Compound	Symmetry	Theory	Result
orthorhombic La<sub>2</sub>BaO<sub>4</sub>	Cmcm, no. 63	hybrid DFT (HSE06)	optical dielectric constant 3.87; refractive index 1.97; birefringence 0.075; electronic zero-frequency reflectivity R(0) 0.106; electronic polarizability 15.0 Å³ per formula unit
monoclinic Hf<sub>2</sub>Sc<sub>2</sub>O<sub>7</sub>	C2/m, no. 12	DFT (r2SCAN)	optical dielectric constant 3.74; ionic dielectric constant 9.99; refractive index 1.93; birefringence 0.063; electronic zero-frequency reflectivity R(0) 0.101; electronic polarizability 18.1 Å³ per formula unit